First-principles data

When MgHfPd2 [P4/mmm] is calculated with PBEsol, the unit cell volume is 68.36 Å³ and the number of formula units Z is 1.
We ran PET-MAD-S 1.6 (machine-learned potential) on Al3Ag2 [P-3m1, trigonal] and found that its unit cell volume is 88.89 Å³, its number of formula units Z is 1 and its volume per atom is 17.78 Å³.
We ran rev-vdW-DF2 on Bi4Se7S [Cm] and found that its unit cell volume is 654.9 Å³, its number of formula units Z is 2 and its volume per atom is 27.29 Å³.
When SrW6S8 [R-3] is calculated with PBEsol, the unit cell volume (hexagonal axes) is 826.8 Å³ and the number of atoms in the cell is 45.
We ran r2SCAN+rVV10 on GaCu5Mn2As2 [I4/mmm, tetragonal] and found that its unit cell volume is 271.0 Å³, its number of formula units Z is 2 and its volume per atom is 13.55 Å³.
We ran PBE on LiAsF6 [R-3] and found that its unit cell volume (hexagonal axes, Z = 3) is 314.4 Å³.
We ran optB88-vdW on PtTiS2Se2 [P3m1, trigonal] and found that its unit cell volume is 126.4 Å³ and its number of atoms in the cell is 6.
When H3SBr [R3m, rhombohedral] is calculated with LDA (remark: doubtful: it relaxed to a cell whose proportions differ from the given one's by over 8%), the unit cell volume (hexagonal axes, Z = 3) is 205.1 Å³.
When NiYP2 [I-4m2, tetragonal] is calculated with r2SCAN, the unit cell volume is 132.5 Å³, the number of atoms in the cell is 8 and the volume per atom is 16.57 Å³.
We ran r2SCAN+rVV10 on Bi2AgRhSc2 [P-4m2, tetragonal] and found that its unit cell volume (6 atoms) is 136.8 Å³.
We ran TPSS on gold [Im-3m, cubic] and found that its unit cell volume is 35.09 Å³, its number of atoms in the cell is 2 and its volume per atom is 17.55 Å³.
When CsZr2As3O12 [R-3c, rhombohedral] is calculated with HSE06, the unit cell volume (hexagonal axes) is 1783 Å³ and the number of atoms in the cell is 108.
When CuO [C2/c] is calculated with r2SCAN+U, the unit cell volume is 961.0 Å³, the number of formula units Z is 48 and the volume per atom is 10.01 Å³.
We ran r2SCAN on AuLiCl2 [R-3m, rhombohedral] and found that its unit cell volume (hexagonal axes, 12 atoms) is 254.4 Å³.
When Y8Te3 [R-3m] is calculated with r2SCAN, the unit cell volume (hexagonal axes, Z = 3) is 1071 Å³.
We ran r2SCAN on Rh2RuNi [P4/mmm, tetragonal] and found that its unit cell volume (4 atoms) is 51.92 Å³.
We ran HSE06 on Ag4Cl2IBr [Aem2, orthorhombic] and found that its unit cell volume is 975.2 Å³, its number of formula units Z is 4 and its volume per atom is 30.47 Å³.
We ran r2SCAN on LaGeSbO6 [P312, trigonal] and found that its unit cell volume (9 atoms) is 119.4 Å³.
We ran vdW-DF-cx on La5Ge3 [P63/mcm, hexagonal] and found that its unit cell volume is 466.9 Å³ and its number of atoms in the cell is 16.
We ran r2SCAN+SOC on Y2SiS [R-3m, rhombohedral] and found that its unit cell volume (hexagonal axes, Z = 3) is 281.0 Å³.
When magnesia [P3m1, trigonal] is calculated with PET-OMat-S (machine-learned potential), the unit cell volume (Z = 6) is 147.0 Å³.
When Pb6S5 [C2/m] is calculated with PBEsol, the unit cell volume (22 atoms) is 587.9 Å³ and the volume per atom is 26.72 Å³.
We ran r2SCAN on Sn3Ge3Pb2 [R3m, rhombohedral] and found that its unit cell volume (hexagonal axes) is 769.1 Å³ and its number of formula units Z is 3.
We ran PET-MAD-S 1.6+D3(BJ) (machine-learned potential) on GaAlSe3 [Cc] and found that its unit cell volume (20 atoms) is 494.1 Å³.
When AlZnY [P63/mmc, hexagonal] is calculated with PBEsol, the unit cell volume (12 atoms) is 239.9 Å³.
We ran r2SCANh on ZnCs2Ge3Te8 [P212121, orthorhombic] and found that its unit cell volume is 2143 Å³, its number of atoms in the cell is 56 and its volume per atom is 38.26 Å³.
When TiSnO4 [Cmm2] is calculated with r2SCAN, the unit cell volume is 135.6 Å³, the number of formula units Z is 2 and the volume per atom is 11.30 Å³.
When Ta2Hf4KSb3S18 [C2/m, monoclinic] is calculated with r2SCAN, the unit cell volume is 1663 Å³ and the number of formula units Z is 2.
When niobium triselenide [P21/m, monoclinic] is calculated with r2SCAN+rVV10, the unit cell volume is 522.0 Å³, the number of formula units Z is 6 and the volume per atom is 21.75 Å³.
We ran r2SCAN on PbZr4C2 [Cmcm, orthorhombic] and found that its unit cell volume (Z = 4) is 493.6 Å³.
When Sn5Ge7 [P3, trigonal] is calculated with PBE, the unit cell volume (Z = 1) is 345.7 Å³.
When AgAuCaLa [F-43m, cubic] is calculated with HSE06, the unit cell volume is 419.9 Å³ and the number of formula units Z is 4.